## FeCu3 (P4/mmm)
EAM (force field) results
remark: doubtful
cell volume V (4 atoms): 47.71 Å³
volume per atom: 11.93 Å³

## KYPt7 (R-3m)
r²SCAN results
conventional cell volume (hexagonal axes, Z = 6): 998.5 Å³

## MoWO6 (P1)
N12 results
remark: doubtful
conventional cell volume: 111.2 Å³
number of formula units Z: 1

## hexachlorobenzene (C6Cl6)
r²SCAN+D3(BJ) results
cell volume V (24 atoms): 438.7 Å³
volume per atom: 18.28 Å³

## simple cubic Sn
r²SCAN results
cell volume: 28.63 Å³
number of atoms in the cell: 1

## In3GaPAs3 (P3m1)
LDA results
volume of the unit cell: 202.4 Å³
number of atoms in the cell: 8

## BP (Fm-3m)
GFN1-xTB (tight binding) results
unit-cell volume: 84.62 Å³
number of atoms in the cell: 8

## LiYTe2 (P3m1)
GGA-PBE results
cell volume V: 126.6 Å³
number of formula units Z: 1

## Nb2AgCu (P4mm)
LDA results
unit cell volume (4 atoms): 62.79 Å³

## C16H10ZnN4O2 (P-1)
rVV10 results
cell volume V (33 atoms): 326.8 Å³
volume per atom: 9.902 Å³

## K2CaPbBr6 (Fm-3m)
HSE results
unit-cell volume: 1580 Å³
number of atoms in the cell: 40

## inverse perovskite Ti3InN
PET-OMat-S (machine-learned potential) results
unit cell volume: 74.31 Å³
number of atoms in the cell: 5
volume per atom: 14.86 Å³

## Mg3Nb6O11 (P-3m1)
HSE results
unit cell volume: 233.8 Å³
number of formula units Z: 1
volume per atom: 11.69 Å³

## Cs2Ag3Br7 (Pm)
r²SCAN+rVV10 results
unit cell volume (12 atoms): 389.2 Å³

## Ca3BeON2 (P4/mmm)
HSE results
unit cell volume (7 atoms): 99.61 Å³

## TaRhAuMn (I-4m2)
GGA-PBEsol results
unit cell volume: 118.4 Å³
number of formula units Z: 2

## Hg3Zn2S2Te3 (Imm2)
r²SCAN results
cell volume V: 570.0 Å³
number of formula units Z: 2

## Ba2CuMoO6 (I4/mmm)
r²SCAN+U results
cell volume (20 atoms): 267.8 Å³

## V4Mn (I4/m)
r²SCAN results
conventional cell volume (Z = 2): 126.1 Å³
volume per atom: 12.61 Å³

## MgPb2HgTe4 (Pm)
r²SCAN results
unit-cell volume: 291.7 Å³
number of formula units Z: 1

## Zn4S3Te (P3m1)
GGA-PBEsol results
volume of the conventional unit cell (8 atoms): 170.0 Å³

## Na2DyHoS4 (P2/m)
r²SCAN results
unit-cell volume: 179.6 Å³
number of atoms in the cell: 8

## Mn3Pt (P63/mmc)
GGA-PBEsol results
unit cell volume: 91.90 Å³
number of atoms in the cell: 8
volume per atom: 11.49 Å³

## LaCuPb (P63mc)
GGA-PBEsol results
conventional cell volume (Z = 2): 146.5 Å³

## antifluorite Rb2S (Fm-3m)
LDA results
volume of the unit cell (Z = 4): 425.9 Å³

## K4H3Cl (Pm-3m)
PET-OMAD-S (machine-learned potential) results
unit-cell volume: 206.9 Å³
number of atoms in the cell: 8
volume per atom: 25.86 Å³

## Ba3In2N4 (C2/c)
r²SCAN results
unit cell volume (Z = 4): 725.8 Å³

## FeAg2Cu3Sn6 (P3m1)
GGA-PBEsol results
cell volume V (12 atoms): 232.7 Å³

## 2H-CuAlO2
GGA-PBEsol results
unit-cell volume: 79.42 Å³
number of formula units Z: 2

## Mo2Cr3Fe (R-3m)
r²SCAN results
unit-cell volume (hexagonal axes, 18 atoms): 226.5 Å³
volume per atom: 12.59 Å³

## CuBe2GaTe4 (I-42m)
HSE results
volume of the conventional unit cell (Z = 2): 398.2 Å³

## Pb5Se3Te2 (C2/m)
GGA-PBEsol results
conventional cell volume: 606.4 Å³
number of atoms in the cell: 20
volume per atom: 30.32 Å³